First-principles data

trigonal InAlTeO₆ [P321] by r2SCAN+rVV10 => volume 10.9 Å³ per atom
rhombohedral AgMnIn₄S₈ [R3m] by DFT (r2SCAN) => mean on site force constant (Ag) 61 N/m, mean on site force constant (Mn) 106 N/m, mean on site force constant (In) 122 N/m, mean on site force constant (S) 114 N/m
TaO2 [I41/a] by DFT (r2SCAN) => elastic constant (C11) 328 GPa, elastic constant (C12) 205 GPa, elastic constant (C13) 197 GPa, elastic constant (C33) 449 GPa, elastic constant (C44) 108 GPa, elastic constant (C66) 115 GPa
rhombohedral UHf₃C₄ [R3̄m] by DFT (r2SCAN) => density 12.88 g/cm³, energy above competing phases 10 meV/atom, cohesive energy 7.75 eV/atom, states at Fermi level 0.34 per eV per atom
CaSn2Sb [P4/mmm] by r2SCAN+rVV10 => formation energy -0.42 eV per atom
TaOBr3 [P42/m] by r2SCAN, of the electrons alone, at long wavelengths => birefringence 0.169, refractive index 1.877
CdZn3Te4 [P-43m] by r2SCAN+rVV10 => bulk modulus 49 GPa
ScTi3Ir4 [P4/mmm] by DFT (r2SCAN) => states at the Fermi level 0.85 per eV per atom
hexagonal MgAs₂O₆ [P6₃/mcm] by r2SCAN+SOC => valence spin splitting 0.00 meV, valence spin splitting coefficient α 0.00 eV Å, conduction spin splitting 0.00 meV, conduction spin splitting coefficient α 0.00 eV Å
Au2AgIn [Pmmn] by DFT (PBEsol) => density of states within about 0.4 eV of the Fermi level 0.310 states/eV per atom
orthorhombic Ir₂HfSi [Pnma] by DFT (r2SCAN) => ratio of the second-greatest to the greatest of the three principal plasma energies 0.94, share of sunlight that a flat surface absorbs 47 %, transmittance of daylight through a film 200 nm thick 0.00 %, plasmonic quality −ε1/ε2 at 555 nm 0.00, reflectance at 555 nm 47 %, contrast of the reflectance between polarisations at 555 nm 14 points
tetragonal Y₂Zn₄GaAl₃ [P4̄m2] by DFT (r2SCAN) => elastic constant (C11) 146 GPa, elastic constant (C12) 42.7 GPa, elastic constant (C13) 62.2 GPa, elastic constant (C33) 137 GPa, elastic constant (C44) 56.9 GPa, elastic constant (C66) 55.7 GPa
tetragonal Y₄Co₃Ga₁₆ [P4/mmm] by DFT (r2SCAN) => bulk modulus 97 GPa
FeIn2Te4 [I-4] by r2SCAN+rVV10 => bulk modulus 30 GPa
AgCd2GaS4 [I-42m], holes by r2SCAN+SOC => Seebeck coefficient at 600 K (doping 1e+18 per cm³) 745 μV/K, Seebeck coefficient at 600 K (doping 1e+19 per cm³) 547 μV/K, Seebeck coefficient at 600 K (doping 1e+20 per cm³) 353 μV/K, Seebeck coefficient at 600 K (doping 1e+21 per cm³) 174 μV/K
monoclinic C₆H₄N₂S₃ [Cc] by r2SCAN+rVV10 => electron mass (along a) 1.9 m_e, electron mass (normal to the ab plane) 13 m_e, electron mass (along b) 26 m_e
monoclinic W₂SeS₃ [Pm], holes by r2SCAN+SOC (remark: The undoped crystal's own electrons and holes change the coefficient by 10 μV/K or more up to 10¹⁸ per cm³ at 900 K, and the second set's often at heavier doping and lower temperature too. Those values hang on the gap, and on giving electrons and holes the same relaxation time. r2SCAN usually makes a gap too narrow. HSE06 gives these bands a gap of 1.39 eV) => Seebeck coefficient at 300 K (doping 1e+18 per cm³) 449 μV/K, Seebeck coefficient at 300 K (doping 1e+19 per cm³) 255 μV/K, Seebeck coefficient at 300 K (doping 1e+20 per cm³) 93 μV/K, Seebeck coefficient at 300 K (doping 1e+21 per cm³) 38 μV/K
trigonal NbMoSi₄C₆ [P3m1] by MACE-MPA-0 (machine-learned potential) (remark: without LO-TO splitting) => highest zone-center phonon frequency 727 cm⁻¹
CePtAl5 [P4/mmm] by DFT (r2SCAN) => states at Fermi level with spin-orbit coupling 0.46 per eV per atom
orthorhombic ZnPd₂PtO₆ [Cmmm] by DFT (r2SCAN) => field gradient Vzz (Zn) 6.72 ×10²¹ V/m², field gradient's asymmetry (Zn) 0.34, quadrupole coupling size (Zn) 19.8 MHz, highest NQR line (Zn) 5.82 MHz
orthorhombic NiPS [Pbcn] by r2SCAN+rVV10 => energy above hull 3 meV/atom, cohesive energy 4.31 eV/atom, density 4.32 g/cm³
NaCl-type lanthanum monoxide (311) surface by DFT (r2SCAN) => work function 2.44 eV
monoclinic NiPt₂Sn₄ [C2/m] by DFT (r2SCAN) => mean Bader basin volume (Ni) 13.9 Å³, mean Bader basin volume (Pt) 23.5 Å³, mean Bader basin volume (Sn) 20.8 Å³
C10H9BrN2O3 [P-1] by r2SCAN+rVV10 shifted to the HSE06 gap => refractive index at long wavelengths 1.93, electronic permittivity 3.74, refractive index at 589 nm 2.11, birefringence at long wavelengths 0.811, birefringence at 589 nm 1.148, onset of direct absorption at 1 per μm 2.88 eV
hexagonal Ca₂NiAl₃ [P6₃/mmc] by DFT (r2SCAN) => states at the Fermi level 0.45 per eV per atom
monoclinic CsRbGeOS₂ [C2/m] by r2SCAN+rVV10 => electron mass (at 3° from [10−1]) 0.34 m_e, electron mass (at 23° from the normal to the ab plane) 0.43 m_e, electron mass (along b) 0.65 m_e
monoclinic Ba₂WO₃F₄ [Cc] by DFT (r2SCAN) => static dielectric constant 14.3
Mg2Co5NiB2 [P4/mbm] by DFT (r2SCAN) => mean Bader charge (Mg) 1.61 e, mean Bader charge (Co) -0.35 e, mean Bader charge (Ni) -0.30 e, mean Bader charge (B) -0.60 e
orthorhombic MgZn₂S₃ [Cmc2₁] by derived from HSE06 and from an estimate of the branch point (r2SCAN+rVV10) => shifted height of the branch point above the conduction-band bottom -1.731 eV
monoclinic KPI₄ [C2] by r2SCAN+rVV10 shifted to the HSE06 gap => calculated onset above band gap 0.09 eV, onset of direct absorption at 10 per μm 2.72 eV, direct absorption at 589 nm 0.00 per μm, efficiency of an ideal solar cell 0.5 μm thick by direct absorption 10.4 %
tetragonal BaScSi [P4/nmm] by DFT (r2SCAN) => colour CIELAB (L*) 72, colour CIELAB (a*) -1, colour CIELAB (b*) 2, colour CIELAB (C*) 2
Pd4CuGa [Cmmm] by DFT (r2SCAN) => interband ε2 (3 eV) 9.8, interband ε2 (5 eV) 5.5